Calculated properties

When D022 Al3Zr (I4/mmm, No. 139) is calculated with DFT-HSE06, the conventional cell volume (8 atoms) is 139.6 Å³. When Ni2FeF7 (P4/mmm) is calculated with r²SCAN+U, the cell volume (Z = 1) is 135.2 Å³. When the Pd-Sn-Bi compound Pd12SnBi3 (P4/mmm, No. 123) is calculated with DFT-r2SCAN, the unit cell volume (16 atoms) is 271.0 Å³ and the volume per atom is 16.94 Å³. When Li2WO4·H2O (P21, No. 4) is calculated with DFT-r2SCAN, the volume of the conventional unit cell (20 atoms) is 245.2 Å³ and the volume per atom is 12.26 Å³. When LaB6 (lanthanum boride) (Pm-3m, No. 221) is calculated with r²SCAN+rVV10, the volume of the unit cell (Z = 1) is 71.33 Å³. When Ni6AsTe2 (I4mm, No. 107) is calculated with DFT-r2SCAN, the unit-cell volume is 261.5 Å³ and the number of formula units Z is 2. When ScTe (P63/mmc) is calculated with PET-OMat-S (machine-learned potential), the cell volume is 205.1 Å³ and the number of formula units Z is 4. When Zr2Zn3Al (Pmm2) is calculated with SevenNet-0 (machine-learned potential), the cell volume is 105.6 Å³ and the number of atoms in the cell is 6. When Zn2GeSiAs4 (I-42m) is calculated with r²SCAN+rVV10, the cell volume V is 347.6 Å³, the number of formula units Z is 2 and the volume per atom is 21.72 Å³. When the Ni-Cu-Zn compound NiCuZn2 (P4/mmm, No. 123) is calculated with DFT-r2SCAN, the cell volume (4 atoms) is 48.12 Å³. We ran r²SCAN+rVV10 on C12H14N2O4SZn (P-1, No. 2) and found that its unit-cell volume (Z = 2) is 638.5 Å³. When GaGeSb (R-3m) is calculated with DFT-r2SCAN, the unit cell volume (hexagonal axes, Z = 6) is 484.8 Å³ and the volume per atom is 26.93 Å³.